{"formula": "monoclinic Al3O6V", "sg": "C2/m", "xc": "r2SCAN+U", "unit cell volume [Å³]": 394.4, "number of atoms in the cell": 40}